Computed values

Compound	Space group	Theory	Result
Ga7As6Sb	R3m	DFT (PBEsol)	conventional cell volume (hexagonal axes) 988.9 Å³; number of atoms in the cell 42
AgAuHgSiSe4	I-4, no. 82	PET-OMAD-S (machine-learned potential)	conventional cell volume (16 atoms) 400.2 Å³
RhPSe	Pca21	r²SCAN+rVV10	conventional cell volume 196.6 Å³; number of atoms in the cell 12
RbAcNb2O7	P4/mmm, no. 123	DFT (r2SCAN)	conventional cell volume 172.0 Å³; number of formula units Z 1
Cs2AgF4	Cmce, no. 64	DFT (r2SCAN)	conventional cell volume 595.3 Å³; number of formula units Z 4; volume per atom 21.26 Å³
WBS	P-3m1, no. 164	r²SCAN+rVV10	conventional cell volume 80.04 Å³; number of atoms in the cell 6
K3Ho(PO4)2	P21/m, no. 11	DFT (r2SCAN)	conventional cell volume 385.0 Å³; number of formula units Z 2; volume per atom 13.75 Å³
Cs3AuSe	R3c, no. 161	r²SCAN+rVV10	conventional cell volume (hexagonal axes, Z = 6) 1574 Å³